{"compound": "Sr3Ca5Mn8O24 (strontium calcium manganese oxide)", "space_group": "P4/mmm, tetragonal", "method": "r2SCAN+U", "electron density of states mass [m_e]": 3.0, "effective density of conduction states at 300 K [per cm³]": 1.3e+20, "distance to the next conduction band of its spin [eV]": 0.00, "hole mass [m_e]": 1.4, "hole density of states mass [m_e]": 1.8, "effective density of valence states at 300 K [per cm³]": 6e+19}
{"compound": "K2TbErTe4", "space_group": "P2/m", "method": "HSE", "remark": "4f levels left out", "theoretical least direct gap [eV]": 1.91, "theoretical band gap with spin-orbit coupling [eV]": 1.60, "theoretical least direct gap with spin-orbit coupling [eV]": 1.60}
{"compound": "BaBi2Sb", "space_group": "C2/m", "method": "r2SCAN+rVV10", "plasma frequency [eV]": 4.48, "rms Fermi velocity [×10⁵ m/s]": 8.53, "resistivity times mean free path [×10⁻¹⁶ Ω m²]": 22.1, "lowest plasma frequency [eV]": 1.85, "highest plasma frequency [eV]": 5.78, "resistivity times mean free path along best axis [×10⁻¹⁶ Ω m²]": 13.8}
{"compound": "Mo(S0.25Te0.75)2", "space_group": "P63/mmc, hexagonal", "system": "configurationally random alloy", "method": "r2SCAN+rVV10", "formation energy [eV/atom]": -0.46}